DFT results

Task: estimate the r2SCAN+rVV10 with HSE06 band edges result for ZrO₂(111) (baddeleyite type) covered by Ir(111).
Answer: n-type Schottky barrier height 1.93 eV

Q: What does r2SCAN+rVV10 with HSE06 band edges give for rock salt-structured MgO(110) covered by V(110)?
A: The n-type Schottky barrier height is 2.28 eV.

Task: estimate the r2SCAN+rVV10 with HSE06 band edges result for monolayer WSe2 on TaN(100) (remark: this method failed a lab check: a barrier's change between two contacts, against spectra).
Answer: n-type Schottky barrier height 0.429 eV and p-type Schottky barrier height 1.32 eV

Task: estimate the r2SCAN+rVV10 with HSE06 band edges result for Fm-3m CoSi₂(111) deposited on Fdd2 PdF₄(110) (remark: this method failed a lab check: a barrier's change between two metals on one substrate).
Answer: n-type Schottky barrier height 0.85 eV and p-type Schottky barrier height 2.11 eV

Task: estimate the r2SCAN+rVV10 with HSE06 band edges result for I4/mcm Co₂B(101) deposited on F-43m GaP(110) (remark: this method failed a lab check: a barrier's change between two metals on one substrate).
Answer: n-type Schottky barrier height 1.23 eV and p-type Schottky barrier height 0.978 eV

Task: estimate the r2SCAN+rVV10 with HSE06 band edges result for Pm-3n V₃Sn(111) deposited on R3m InSe(0001) (remark: this method failed a lab check: a barrier's change between two metals on one substrate).
Answer: n-type Schottky barrier height 0.68 eV and p-type Schottky barrier height 0.44 eV

Q: What does r2SCAN with HSE06 band edges give for V₂AlC/AlN(0001) (remark: this method failed its lab check)?
A: The n-type Schottky barrier height is 3.23 eV and the p-type Schottky barrier height is 2.38 eV.

Task: estimate the r2SCAN+rVV10 with HSE06 band edges result for P-3m1 Co₂AlSi₂(01-11) deposited on Pnma YScO₃(001) (remark: this method failed a lab check: a barrier's change between two metals on one substrate).
Answer: n-type Schottky barrier height 2.74 eV and p-type Schottky barrier height 3.56 eV

Task: estimate the r2SCAN with HSE06 band edges result for Ru/AlAs(001) (remark: this method failed a lab check: a barrier's change between two contacts on one III–V crystal; this method failed a lab check: a barrier's change between two nitrides or other such compounds on Si or Ge).
Answer: n-type Schottky barrier height 0.73 eV and p-type Schottky barrier height 1.26 eV

Q: What does r2SCAN+rVV10 with HSE06 band edges give for Imma BaAg₂(011) deposited on P2₁/c La₂SiO₅(10-1) (remark: this method failed a lab check: a barrier's change between two metals on one substrate)?
A: The n-type Schottky barrier height is 1.86 eV and the p-type Schottky barrier height is 4.38 eV.

Q: What does HSE give for the interface of NiSi(101) on Si(111) (remark: an idealized interface; the same calculation in r2SCAN failed its lab check)?
A: The barrier height for electrons (ΦB,n) is 0.52 eV and the p-type Schottky barrier height is 0.64 eV.

Task: estimate the r2SCAN+rVV10 with HSE06 band edges result for Fm-3m NiSi2(111) on Fd-3m C(111) (remark: this method failed a lab check: a barrier's change between two metals on one substrate).
Answer: n-type Schottky barrier height 4.31 eV and p-type Schottky barrier height 0.994 eV

Task: estimate the r2SCAN with HSE06 band edges result for Os/AlGaSb₂(001) (remark: this method failed a lab check: a barrier's change between two contacts on one III–V crystal; this method failed a lab check: a barrier's change between two nitrides or other such compounds on Si or Ge).
Answer: n-type Schottky barrier height 0.49 eV and p-type Schottky barrier height 0.36 eV

Task: estimate the r2SCAN+rVV10 with HSE06 band edges result for Fm-3m TiN(100) deposited on Ibam SiSe₂(010) (remark: this method failed a lab check: a barrier's change between two metals on one substrate).
Answer: n-type Schottky barrier height 0.319 eV and p-type Schottky barrier height 2.34 eV

Task: estimate the r2SCAN+rVV10 with HSE06 band edges result for Hf-ended orthorhombic perovskite-structured SrHfO₃(101) covered by AgMg(110).
Answer: n-type Schottky barrier height 2.01 eV

Q: What does r2SCAN+rVV10 with HSE06 band edges give for Pbcn Mo2C(010) on C2/c Ta2O5(110) (remark: this method failed a lab check: a barrier's change between two metals on one substrate)?
A: The n-type Schottky barrier height is 0.84 eV and the p-type Schottky barrier height is 3.85 eV.